Simulation summary

When V2Fe4BeSi [P4/mmm] is calculated with DFT-PBEsol, the volume of the conventional unit cell is 82.48 Å³ and the number of formula units Z is 1.
We ran MACE-MPA-0 (machine-learned potential) on orthorhombic CoFeNi [Imm2] and found that its volume of the conventional unit cell (Z = 2) is 67.60 Å³ and its volume per atom is 11.27 Å³.
We ran DFT-r2SCAN on orthorhombic BeCNb3 [Cmcm] and found that its volume of the conventional unit cell is 275.6 Å³ and its number of atoms in the cell is 20.
We ran DFT-r2SCAN on cubic Ru2ScSi [Fm-3m] and found that its volume of the conventional unit cell (Z = 4) is 225.0 Å³.
When NiNbO4 [C2/m] is calculated with r2SCAN+U, the volume of the conventional unit cell is 292.1 Å³, the number of atoms in the cell is 24 and the volume per atom is 12.17 Å³.
When tetragonal copper cadmium germanium sulfide [I-42m] is calculated with DFT-r2SCAN, the volume of the conventional unit cell (16 atoms) is 316.0 Å³.
We ran PET-OMat-S (machine-learned potential) on rhombohedral GST124 [R-3m] and found that its volume of the conventional unit cell (hexagonal axes) is 629.7 Å³, its number of atoms in the cell is 21 and its volume per atom is 29.99 Å³.
We ran DFT-r2SCAN on Ti5C2N3 [R-3m] and found that its volume of the conventional unit cell (hexagonal axes) is 293.3 Å³ and its number of atoms in the cell is 30.
We ran r2SCAN+rVV10 on triclinic BrCl7Ru [P-1] and found that its volume of the conventional unit cell is 241.0 Å³ and its number of formula units Z is 1.
When Heusler Co2FeGe [Fm-3m] is calculated with revPBE, the volume of the conventional unit cell is 193.0 Å³, the number of atoms in the cell is 16 and the volume per atom is 12.06 Å³.
When kagome iron germanide is calculated with revTPSS, the volume of the conventional unit cell (Z = 3) is 83.04 Å³.
When trigonal ordered CdS0.5Te0.5 [P3m1] is calculated with Stillinger-Weber (force field), the volume of the conventional unit cell is 116.5 Å³, the number of atoms in the cell is 4 and the volume per atom is 29.13 Å³.
When trigonal Sn2TaTi3 [P-3m1] is calculated with DFT-r2SCAN, the volume of the conventional unit cell (Z = 1) is 108.7 Å³.
We ran Stillinger-Weber (force field) on tetragonal Cd2HgS4Zn [P-4m2] and found that its volume of the conventional unit cell is 188.2 Å³ and its number of formula units Z is 1.
We ran DFT-PBE on cubic ordered In0.75Al0.25P [P-43m] and found that its volume of the conventional unit cell is 200.3 Å³ and its number of atoms in the cell is 8.
When tetragonal CdPt4Zn3 [I4/mmm] is calculated with MACE-MPA-0 (machine-learned potential), the volume of the conventional unit cell is 245.4 Å³ and the number of formula units Z is 2.
We ran DFT-PBE on hexagonal AgIn3Mg3Pd2 [P-62m] and found that its volume of the conventional unit cell (9 atoms) is 177.5 Å³.
We ran DFT-r2SCAN on tetragonal HRhZn [P4/mmm] and found that its volume of the conventional unit cell is 30.21 Å³, its number of formula units Z is 1 and its volume per atom is 10.07 Å³.
We ran r2SCAN+rVV10 on CrB2O3F2 [Cm] and found that its volume of the conventional unit cell (16 atoms) is 154.2 Å³.
We ran DFT-PBE on monoclinic HfO4W [Pc] and found that its volume of the conventional unit cell is 134.2 Å³ and its number of formula units Z is 2.
We ran DFT-PBEsol on MgCdPb4S2Se4 [Cm] and found that its volume of the conventional unit cell is 638.2 Å³, its number of formula units Z is 2 and its volume per atom is 26.59 Å³.
We ran DFT-PBEsol on SiGe [Imm2] and found that its volume of the conventional unit cell is 180.0 Å³ and its number of formula units Z is 4.
When tetragonal Au2Cs3I [P4/mmm] is calculated with DFT-PBEsol, the volume of the conventional unit cell (6 atoms) is 237.3 Å³.
We ran SevenNet-0 (machine-learned potential) on orthorhombic B4Mn3 [Immm] and found that its volume of the conventional unit cell is 112.5 Å³, its number of formula units Z is 2 and its volume per atom is 8.038 Å³.